Computed values

Task: estimate the r²SCAN+rVV10 result for orthorhombic AmCeSe₃ (Cmcm).
Answer: formation energy per atom -1.96 eV per atom

Task: estimate the PET-OMATPES (a learned potential that was trained on r²SCAN), at its own relaxed structure and not DFT's result for cubic ceria.
Answer: formation energy per atom -3.72 eV per atom
Experimentally, it has a formation enthalpy of -1088.7 kJ/mol (cerianite, 298.15 K).

Task: estimate the r²SCAN+U result for tetragonal CuSrF₄ (I4₁/a).
Answer: formation energy per atom -3.01 eV per atom

Q: What does r²SCAN+U give for orthorhombic MnCuLiO₄ (Imma)?
A: The formation energy per atom is -1.61 eV per atom.

Task: estimate the r²SCAN result for trigonal CuRh₂Ti₃ (P-3m1).
Answer: formation energy per atom -0.56 eV per atom

Task: estimate the r²SCAN result for Rh2Se3 (R-3c).
Answer: formation energy per atom -0.51 eV per atom

Task: estimate the r²SCAN+U result for BaW4O12 (Im-3m).
Answer: formation energy per atom -2.32 eV per atom

Task: estimate the r²SCAN+U result for monoclinic Ni₅K₃O₁₀ (Cm).
Answer: formation energy per atom -1.19 eV per atom

Q: What does r²SCAN+rVV10 give for monoclinic C₈H₉NO₂ (P2₁/c)?
A: The formation energy per atom is -0.18 eV per atom.

Task: estimate the PBE result for hexagonal Sn₃Hf₅ (P6₃/mcm).
Answer: formation energy per atom -0.37 eV per atom

Q: What does r²SCAN give for YSc2Zr2 (P4/mbm)?
A: The formation energy per atom is 0.10 eV per atom.

Q: What does r²SCAN give for cubic OsRu₃Si₄ (Im-3m)?
A: The formation energy per atom is -0.57 eV per atom.

Q: What does r²SCAN+U give for Ni2Mn2Cr2O9 (P-3c1)?
A: The formation energy per atom is -1.86 eV per atom.

Q: What does vdW-DF-cx give for Zr2Ag (I4/mmm)?
A: The formation energy per atom is -0.13 eV per atom.

Q: What does r²SCAN give for tetragonal SnCdTl₂Se₄ (I-42m)?
A: The formation energy per atom is -0.57 eV per atom.

Q: What does r²SCAN give for monoclinic TiPuF₇ (P2₁)?
A: The formation energy per atom is -3.89 eV per atom.

Q: What does r²SCAN+D3(BJ) give for orthorhombic C₃H₂₀N₄O₁₀ (Fmm2)?
A: The formation energy per atom is -0.92 eV per atom.

Q: What does r²SCAN+U give for orthorhombic NiLi₂Cl₄ (Cmmm)?
A: The formation energy per atom is -1.62 eV per atom.

Task: estimate the AM05 result for Hf2MnIn (P4/mmm).
Answer: formation energy per atom -0.21 eV per atom

Q: What does r²SCAN give for tetragonal GaZn₂CuNi₂ (P4/mmm)?
A: The formation energy per atom is -0.25 eV per atom.

Q: What does LDA give for TlKS (Pnma) (remark: doubtful: it relaxed to a cell whose proportions differ from the given one's by over 8%)?
A: The formation energy per atom is -0.79 eV per atom.

Task: estimate the r²SCAN result for tetragonal CuPd₄ (I4/mmm).
Answer: formation energy per atom -0.04 eV per atom

Q: What does TPSS give for orthorhombic ordered Hf₀.₅Ti₀.₅Se₂ (Pmn2₁) (remark: doubtful: it includes the strain energy of another functional's geometry)?
A: The formation energy per atom is -1.08 eV per atom.

Task: estimate the r²SCAN+U result for rhombohedral MoLa₃O₆ (R-3).
Answer: formation energy per atom -3.32 eV per atom

Task: estimate the r²SCAN result for monoclinic Tm₂PrNa₃S₆ (C2/m).
Answer: formation energy per atom -2.12 eV per atom

Q: What does r²SCAN give for orthorhombic WNbZrN₅ (Pmmn)?
A: The formation energy per atom is -1.07 eV per atom.

Q: What does r²SCAN give for K2ZrOsO6 (Fm-3m)?
A: The formation energy per atom is -2.23 eV per atom.

Q: What does HSE06 give for orthorhombic indium(I) iodide (InI) (Cmcm)?
A: The formation energy per atom is -0.53 eV per atom.
Measurements on it find a formation enthalpy of -116.3 kJ/mol (298 K).

Task: estimate the r²SCAN result for orthorhombic Rh₅SrP₃ (Cmcm).
Answer: formation energy per atom -0.87 eV per atom

Q: What does HSE06 give for AcFeO3 (R-3c)?
A: The formation energy per atom is -2.72 eV per atom.

Q: What does r²SCAN give for Ti2MnSi2 (P4/mbm)?
A: The formation energy per atom is -0.69 eV per atom.

Q: What does r²SCAN give for CsBaBi2 (C2/m)?
A: The formation energy per atom is -0.73 eV per atom.